Ge2BiSbTe5 (P1)
functional: PET-MAD-S 1.6 (machine-learned potential)
unit-cell volume (Z = 1): 298.7 Å³
volume per atom: 33.19 Å³

Cu2Si (Immm)
functional: PBEsol
unit-cell volume: 71.15 Å³
number of formula units Z: 2
volume per atom: 11.86 Å³

BaCaZnP2 (Cmc21)
functional: PBEsol
unit-cell volume: 479.1 Å³
number of atoms in the cell: 20

Mg7ZnO8 (P2/m)
functional: r2SCAN
unit-cell volume: 148.8 Å³
number of formula units Z: 1
volume per atom: 9.299 Å³

Cr3MoSe6 (R-3)
functional: r2SCAN
unit-cell volume (hexagonal axes): 616.8 Å³
number of atoms in the cell: 30
volume per atom: 20.56 Å³

PbSn2CdTe4 (Pmm2)
functional: PBEsol
unit-cell volume (8 atoms): 245.3 Å³

Fe3Co5 (Cmmm)
functional: r2SCAN
unit-cell volume (16 atoms): 180.8 Å³

Zn3In2S6 (P3m1)
functional: PBE+D3
unit-cell volume (11 atoms): 234.6 Å³

CS2 (P42/mnm)
functional: HSE06+D3
unit-cell volume (Z = 2): 186.1 Å³

HfZr2Au (P4/mmm)
functional: PBEsol
unit-cell volume: 82.29 Å³
number of atoms in the cell: 4
volume per atom: 20.57 Å³

Ge2SbAsTe5 (P3m1)
functional: LDA
unit-cell volume (Z = 1): 242.0 Å³
volume per atom: 26.89 Å³

Cr3Al (Pm-3n)
functional: BEEF-vdW
unit-cell volume (8 atoms): 97.10 Å³

Sc2SnSe2S2 (Cm)
functional: r2SCAN+SOC
unit-cell volume (14 atoms): 349.5 Å³
volume per atom: 24.96 Å³

PdCo8 (I4/mmm)
functional: r2SCAN
unit-cell volume (Z = 2): 204.3 Å³

CuPt-ordered GaAlAs2 (R3m)
functional: r2SCAN
unit-cell volume (hexagonal axes): 274.0 Å³
number of formula units Z: 3
volume per atom: 22.83 Å³

La3ThN4 (Pm-3m)
functional: r2SCAN
unit-cell volume (8 atoms): 145.4 Å³

Ti5Nb (P-62m)
functional: r2SCAN
unit-cell volume: 105.0 Å³
number of atoms in the cell: 6

RhNiAuZn (F-43m)
functional: PBEsol
unit-cell volume: 215.4 Å³
number of formula units Z: 4

nickel
functional: LDA
unit-cell volume: 40.29 Å³
number of atoms in the cell: 4
volume per atom: 10.07 Å³

ordered Cd0.5Hg0.5S0.5Se0.5 (P3m1)
functional: LDA
unit-cell volume (4 atoms): 103.7 Å³

RbLiZrF6 (P312)
functional: SCAN+rVV10
unit-cell volume: 149.1 Å³
number of formula units Z: 1
volume per atom: 16.57 Å³

IrNiGe2 (Pmn21)
functional: PBE
unit-cell volume (8 atoms): 119.8 Å³

ZrW3CrN5 (R3m)
functional: MACE-MPA-0 (machine-learned potential)
unit-cell volume (hexagonal axes): 309.4 Å³
number of formula units Z: 3

Mg14CoVO16 (Pmmm)
functional: r2SCAN+U
unit-cell volume (Z = 1): 300.2 Å³
volume per atom: 9.380 Å³

AgCu2TaS4 (P-42m)
functional: r2SCAN
unit-cell volume: 183.4 Å³
number of atoms in the cell: 8

alpha-osmium tetraphosphide (P21/c)
functional: r2SCAN
unit-cell volume: 155.2 Å³
number of formula units Z: 2

Pt (Fm-3m)
functional: GFN1-xTB (tight binding)
unit-cell volume (4 atoms): 69.13 Å³
volume per atom: 17.28 Å³

KIrS2 (P63/mmc)
functional: HSE06
unit-cell volume: 159.5 Å³
number of formula units Z: 2

CoPt (R-3m)
functional: r2SCAN
unit-cell volume (hexagonal axes): 160.4 Å³
number of formula units Z: 6

HfVW2 (F-43m)
functional: r2SCAN
unit-cell volume (16 atoms): 261.6 Å³

HfV2O4 (Imma)
functional: r2SCAN
unit-cell volume: 289.7 Å³
number of atoms in the cell: 28

yavapaiite-type BaGeP2O8 (C2/m)
functional: PBEsol
unit-cell volume (Z = 2): 311.7 Å³
volume per atom: 12.99 Å³